Calculated properties

antimony sulfide (P21/m, monoclinic)
functional: r2SCAN+D3(BJ)
volume of the unit cell (Z = 2): 251.2 Å³

UHg3Se2Cl6 (C2/m, monoclinic)
functional: r2SCAN+rVV10
unit-cell volume: 687.8 Å³
number of formula units Z: 2

GaSc3O4 (P-3, trigonal)
functional: r²SCAN
volume of the conventional unit cell: 923.0 Å³
number of formula units Z: 9

Cs2Sr2PAs (P4mm)
functional: r²SCAN
conventional cell volume: 242.2 Å³
number of formula units Z: 1

WTa4C5 (R-3m, rhombohedral)
functional: MACE-MPA-0 (machine-learned potential)
unit-cell volume (hexagonal axes): 331.2 Å³
number of atoms in the cell: 30

Ti3VC4 (Cmmm, orthorhombic)
functional: PET-OMat-S (machine-learned potential)
unit cell volume (16 atoms): 157.8 Å³

ReAu2Br6 (I4/m, tetragonal)
functional: r2SCAN+rVV10
cell volume: 543.1 Å³
number of atoms in the cell: 18

lithium disilicate (P1, triclinic)
functional: r²SCAN
unit cell volume (Z = 2): 218.5 Å³
volume per atom: 12.14 Å³

Ag2BaF6 (C2/c, monoclinic)
functional: r²SCAN
unit-cell volume: 662.4 Å³
number of atoms in the cell: 36

discandium carbide (P-3m1, trigonal)
functional: r2SCAN+rVV10
unit cell volume (3 atoms): 53.70 Å³

Al2Mn3Si3O12 (Ia-3d, cubic)
functional: PBE+U
unit-cell volume: 1627 Å³
number of atoms in the cell: 160

Pt3CoSi8 (Cmmm, orthorhombic)
functional: PET-OMat-S (machine-learned potential)
conventional cell volume: 369.6 Å³
number of atoms in the cell: 24

InAuAgBSe4 (I-4, tetragonal)
functional: PBEsol
unit cell volume (Z = 2): 363.6 Å³

AuTa2 (Fmmm, orthorhombic)
functional: r²SCAN
volume of the conventional unit cell: 210.8 Å³
number of atoms in the cell: 12

La6CdInC2 (P4/mmm)
functional: MACE-MPA-0 (machine-learned potential)
unit cell volume: 277.7 Å³
number of formula units Z: 1

GaAl2P2Sb (Imm2)
functional: r2SCAN+rVV10
unit-cell volume (12 atoms): 274.8 Å³

PtAs2 (Pa-3)
functional: r2SCAN, at 300 K with vibrations
cell volume (12 atoms): 218.6 Å³

CaCo2Si2 (I4/mmm)
functional: r2SCAN+rVV10
unit-cell volume: 146.5 Å³
number of atoms in the cell: 10

Sn2IrLa6 (P-62m, hexagonal)
functional: PET-OMat-S (machine-learned potential)
unit-cell volume (Z = 1): 284.0 Å³
volume per atom: 31.56 Å³

rorisite (CaFCl) (P4/nmm, tetragonal)
functional: AM05
cell volume V (6 atoms): 102.6 Å³

SnMnS3 (R3, rhombohedral)
functional: MACE-MPA-0 (machine-learned potential)
cell volume (hexagonal axes): 659.0 Å³
number of atoms in the cell: 30
volume per atom: 21.97 Å³

PtFe2Mn (P3m1, trigonal)
functional: SevenNet-0 (machine-learned potential)
volume of the conventional unit cell (Z = 1): 51.40 Å³

BN (F-43m)
functional: optB88-vdW
conventional cell volume: 47.59 Å³
number of formula units Z: 4
volume per atom: 5.948 Å³

SbAs3Te2S4 (P21, monoclinic)
functional: r2SCAN+D4
cell volume (20 atoms): 555.2 Å³